formula	symmetry	case	functional	remark	result
monoclinic MgFe2Mo2O8Cl2	C2/m, No. 12	-	r2SCAN+U	-	energy above hull 17 meV/atom; density 3.48 g/cm³
tetragonal Ca2Pt3AgGa4	P-4m2, No. 115	-	DFT (r2SCAN)	-	states at the Fermi level per eV per atom of its element (Ca 3d) 0.46; states at the Fermi level per eV per atom of its element (Pt 5d) 0.32; states at the Fermi level per eV per atom of its element (Ag 4d) 0.084; states at the Fermi level per eV per atom of its element (Ga 4s) 0.069; states at the Fermi level per eV per atom of its element (Ga 4p) 0.57
tetragonal CuCrTeO6	P4_2nm, No. 102	-	r2SCAN+U	-	magnetisation 0.13 T; spin polarisation at Fermi level 100 %
CsOH	Cmc21	-	revPBE+D3	-	calculated least direct gap 3.82 eV
monoclinic tetrachloroplumbane (PbCl4)	C2/c, No. 15	-	r2SCAN+rVV10	-	energy of formation -0.9 eV per atom
monoclinic K2Y2NpSe6	C2/m, No. 12	-	hybrid DFT (HSE06)	-	calculated band gap 2.5 eV
SmH3	P-3c1	holes	r2SCAN + SOC	The undoped crystal's own electrons and holes change the coefficient by 10 μV/K or more up to 10¹⁸ per cm³ at 300 K, up to 10¹⁹ at 600 K and up to 10¹⁹ at 900 K, and the second set's often at heavier doping and lower temperature too. Those values hang on the gap, and on giving electrons and holes the same relaxation time. r2SCAN usually makes a gap too narrow. In the DFT code and without spin-orbit coupling, HSE06 gives these bands a gap of 0.43 eV	Seebeck coefficient at 300 K (doping 1e+18 per cm³) 277 μV/K; Seebeck coefficient at 300 K (doping 1e+19 per cm³) 171 μV/K; Seebeck coefficient at 300 K (doping 1e+20 per cm³) 48 μV/K
MgCuSnS4	Imma	Sb substituting for Mg, 1 in 4	DFT (r2SCAN)	-	lattice constant a 7.335 Å; lattice constant b 7.399 Å; lattice constant c 10.40 Å; mean distance from the doped site to its 6 nearest neighbours 2.556 Å; change in volume per atom 1.542 %
trigonal Rh3Ir2O7	P3, No. 143	-	DFT (r2SCAN)	-	density 9.97 g/cm³; energy above competing phases 152 meV/atom; cohesive energy 4.92 eV/atom; states at Fermi level 0.21 per eV per atom
orthorhombic dicobalt trisulfate (Co2(SO4)3)	Pbcn, No. 60	-	r2SCAN+U	-	energy above hull 38 meV/atom; density 3.26 g/cm³
cubic ZnSc2O4	Fd-3m, No. 227	(111) surface, terminated by half a plane of Sc over Zn	DFT (r2SCAN)	-	surface energy 1.6 J/m²
tetragonal CuAuZnGeSe4	I-4, No. 82	-	r2SCAN0	-	calculated smallest direct gap 1.671 eV
2H-WSe2	P63/mmc	-	DFT (r2SCAN)	-	Frohlich coupling (hole) 0.017; Frohlich coupling (electron) 0.013
MgCdZnTe2Se	C2	-	DFT (r2SCAN)	-	mean electron mass 0.14 electron masses
monoclinic RbLiMg5Zn2Te8	Cm, No. 8	-	HSEsol	-	calculated band gap 2.6 eV
Tl2Ge2S5	C2/c	-	G0W0 from r2SCAN	-	calculated excess of the least direct gap over the band gap by G0W0, before the exciton 0.03 eV
orthorhombic BaCdAu2Ag	F222, No. 22	-	MACE-MPA-0 (machine-learned potential)	-	volume 26 Å³ per atom
ZnSe/Zn0.75Mg0.25Se interface on a (001) ZnSe substrate	-	-	HSE06 + SOC	-	electron barrier from the first layer into the second 0.037 eV; hole barrier from the first layer into the second 0.183 eV; calculated first layer's gap 2.323 eV; calculated second layer's gap 2.543 eV
hexagonal Ba3Fe2TeO9	P6_3mc, No. 186	-	r2SCAN+U	-	energy above hull 0.0 meV/atom; density 6.40 g/cm³; formation energy with spin-orbit coupling -2.330 eV/atom
orthorhombic ZnGaAlO4	Imma, No. 74	Zn-site In (InZn)	r2SCAN with HSE06 band edges	further charges may be stable	unpaired electrons (charge +1) 0.00; unpaired electrons (charge 0) 1
NaAgTcF6	P-31c	-	DFT (r2SCAN)	-	nearest neighbours (Tc–F) 1.95 Å; nearest neighbours (Na–F) 2.29 Å; nearest neighbours (Ag–F) 2.45 Å
monoclinic Ag6Au2Te3S	C2, No. 5	-	r2SCAN+rVV10	-	bulk modulus 57 GPa
orthorhombic CaMgSnO4	Imma, No. 74	at 300 kelvin	DFT (r2SCAN)	-	cubic forces at classical thermal displacements percent of harmonic 16; four phonon percent of heat carrying phonons scattering 3; tunnelling percent of conductivity 6
monoclinic RbHgInBr4	C2/m, No. 12	-	r2SCAN+rVV10	-	electrons per atom (filled shells, In 5p) 1.5; electrons per atom (filled shells, Br 4p) 5.4; band centre from the valence band top (filled shells, Br 4p) -2.74 eV